Simulation summary

At the SCAN level, V2CaO6 (C2/m) shows a unit-cell volume (18 atoms) of 250.4 Å³ and a volume per atom of 13.91 Å³. At the r2SCAN+rVV10 level, LaWO5 (P21/c) shows a unit-cell volume (56 atoms) of 701.7 Å³ and a volume per atom of 12.53 Å³. At the DFT-r2SCAN level, Ca4TbO10B3 (Cm) shows a unit cell volume of 446.8 Å³ and a number of formula units Z of 2. According to r2SCAN+U, NiMg2LiO4 (C2/m) has a unit cell volume (16 atoms) of 141.4 Å³ and a volume per atom of 8.840 Å³. According to DFT-r2SCAN, NbRh3Sn2 (Imma) has a conventional cell volume (24 atoms) of 394.3 Å³. According to SevenNet-l3i5 (machine-learned potential), Cu2SrSb2 (P-3m1) has a volume of the unit cell (Z = 1) of 127.2 Å³. According to DFT-PBEsol, Pd2Ir7 (P-31m) has a cell volume V of 127.2 Å³ and a number of formula units Z of 1. At the r2SCAN+rVV10 level, HfV2MoO10 (Pmn21) shows a unit cell volume of 466.5 Å³ and a number of atoms in the cell of 28. At the r2SCAN+rVV10 level, Na2TiTeSe2 (C2/m) shows a cell volume V of 583.7 Å³, a number of atoms in the cell of 24 and a volume per atom of 24.32 Å³. According to PET-OMAD-S (machine-learned potential), TaK3Se4 (I-42m) has a cell volume (Z = 2) of 644.6 Å³ and a volume per atom of 40.29 Å³. At the SevenNet-l3i5 (machine-learned potential) level, Pb2ZnCdSb4 (I-4) shows a unit cell volume of 582.2 Å³ and a number of atoms in the cell of 16. According to SevenNet-l3i5+D3(BJ) (machine-learned potential), LuScLa2O6 (Pm) has a cell volume (Z = 1) of 144.2 Å³ and a volume per atom of 14.42 Å³.